r2SCAN+rVV10 with HSE06 band edges predicts that 1L-MoS2/1L-WSi2N4 has a ΔEc (top layer relative to the bottom layer) of -1.18 eV.